{"compound": "BaZnCd6", "space_group": "P4/mmm", "method": "DFT (PBEsol)", "unit cell volume (Z = 1) [Å³]": 197.3, "volume per atom [Å³]": 24.67}
{"compound": "Cs2Na2TiTe4", "space_group": "C222", "method": "PET-MAD-S 1.6 (machine-learned potential)", "cell volume V [Å³]": 765.1, "number of atoms in the cell": 18}
{"compound": "GeMo2N4", "space_group": "Aea2, No. 41", "method": "DFT (r2SCAN)", "unit-cell volume (112 atoms) [Å³]": 1268}
{"compound": "ZrTiSi2", "space_group": "Pmn2_1, No. 31", "method": "DFT (PBE)", "cell volume V [Å³]": 130.8, "number of atoms in the cell": 8}
{"compound": "alpha-FeC2O4·2H2O", "method": "r²SCAN+rVV10", "cell volume (Z = 4) [Å³]": 471.1, "volume per atom [Å³]": 9.060}
{"compound": "CsKTl2F4", "space_group": "P2/m, No. 10", "method": "DFT (r2SCAN)", "conventional cell volume [Å³]": 178.8, "number of formula units Z": 1}
{"compound": "BaMg3ZnTe5", "space_group": "P2_13, No. 198", "method": "DFT (r2SCAN)", "cell volume V (Z = 4) [Å³]": 1374}
{"compound": "In2O2Te", "space_group": "I4/mmm", "method": "DFT (PBEsol)", "volume of the conventional unit cell (Z = 2) [Å³]": 173.3}
{"compound": "Ti2Sn", "space_group": "I4/mmm, No. 139", "method": "DFT-LDA", "unit cell volume (Z = 2) [Å³]": 103.4}
{"compound": "monocalcium silicate (CaSiO3)", "space_group": "R-3c, No. 167", "method": "DFT (PBEsol)", "unit-cell volume (hexagonal axes, 30 atoms) [Å³]": 408.5}
{"compound": "ThMn2Ga2", "space_group": "I4/mmm, No. 139", "method": "DFT (r2SCAN)", "unit cell volume [Å³]": 192.1, "number of atoms in the cell": 10, "volume per atom [Å³]": 19.21}
{"compound": "barium hexafluoroiridate(IV) (BaIrF6)", "space_group": "R-3m, No. 166", "method": "DFT (PBE)", "cell volume (hexagonal axes, Z = 3) [Å³]": 371.3}
{"compound": "Mg2Ge2SbPAs2", "space_group": "P1, No. 1", "method": "DFT (PBEsol)", "conventional cell volume [Å³]": 404.8, "number of atoms in the cell": 16}
{"compound": "half-Heusler TiPtSn", "space_group": "F-43m, No. 216", "method": "hybrid DFT (HSE06)", "volume of the unit cell (Z = 4) [Å³]": 234.5}
{"compound": "VWCN", "space_group": "R-3m, No. 166", "method": "DFT (r2SCAN)", "cell volume (hexagonal axes, Z = 6) [Å³]": 232.2, "volume per atom [Å³]": 9.677}
{"compound": "Ag3Cu3Sn2", "space_group": "Pmm2", "method": "PET-OMAD-S (machine-learned potential)", "volume of the unit cell [Å³]": 128.5, "number of formula units Z": 1}
{"compound": "MgHg3S2SeTe", "space_group": "Cm", "method": "DFT (PBEsol)", "unit cell volume [Å³]": 441.4, "number of formula units Z": 2}
{"compound": "Mg3B2MnO8", "space_group": "Pmc2_1, No. 26", "method": "PBE+U", "unit cell volume (Z = 2) [Å³]": 272.2}
{"compound": "Ti3Ni2Sn3", "space_group": "P3m1, No. 156", "method": "r²SCAN+rVV10", "unit cell volume [Å³]": 146.7, "number of atoms in the cell": 8}
{"compound": "HfZrNbN3", "space_group": "P3m1, No. 156", "method": "DFT (r2SCAN)", "volume of the conventional unit cell (6 atoms) [Å³]": 68.75, "volume per atom [Å³]": 11.46}
{"compound": "La2MnCuSi4", "space_group": "Amm2, No. 38", "method": "DFT (PBEsol)", "conventional cell volume (Z = 2) [Å³]": 293.0}
{"compound": "La3YFe4O12", "space_group": "Pm", "method": "r²SCAN+U", "cell volume V (Z = 1) [Å³]": 240.4, "volume per atom [Å³]": 12.02}
{"compound": "antifluorite dilithium selenide", "method": "vdW-DF3-opt2", "unit cell volume (Z = 4) [Å³]": 211.9, "volume per atom [Å³]": 17.66}
{"compound": "NpSb", "space_group": "P4/mmm", "method": "PET-OMat-S (machine-learned potential)", "volume of the unit cell [Å³]": 51.60, "number of atoms in the cell": 2, "volume per atom [Å³]": 25.80}
{"compound": "Rb2HfI4Br2", "space_group": "I4/mmm, No. 139", "method": "DFT (r2SCAN)", "unit cell volume (Z = 2) [Å³]": 737.8}
{"compound": "TlAgS", "space_group": "Pnma, No. 62", "method": "optB86b-vdW", "unit-cell volume (12 atoms) [Å³]": 269.4}
{"compound": "bismuth tellurium iodide (BiTeI)", "space_group": "P3m1, No. 156", "method": "HSE06+D3(BJ)", "unit cell volume (3 atoms) [Å³]": 106.9}
{"compound": "BiInS3", "space_group": "Pnma, No. 62", "method": "r²SCAN+SOC", "conventional cell volume (20 atoms) [Å³]": 494.7}
{"compound": "LiAgGe2Cl6", "space_group": "R3, No. 146", "method": "DFT (r2SCAN)", "unit cell volume (hexagonal axes, Z = 3) [Å³]": 817.8}
{"compound": "C4Si", "space_group": "R-3m", "method": "Tersoff (force field)", "remark": "doubtful: it relaxed to a cell whose proportions differ from the given one's by over 8%", "unit cell volume (hexagonal axes, 30 atoms) [Å³]": 260.6}
{"compound": "W2CoCuAl4", "space_group": "R-3m", "method": "vdW-DF-cx", "volume of the conventional unit cell (hexagonal axes, Z = 3) [Å³]": 333.3}
{"compound": "La5AgS8", "space_group": "I-4", "method": "DFT (PBEsol)", "unit cell volume [Å³]": 631.9, "number of formula units Z": 2}